Calculated properties

compound; space group; system; theory; median speed (heat carriers along the best direction) [km/s]; median lifetime (heat carriers along the best direction) [ps]
CaGa2Te4; Cccm; at 600 K; r2SCAN+rVV10; 1.4; 4.7
Sr2Bi2O2Te3; #12; for T = 300 K; r2SCAN+rVV10; 1.2; 6.8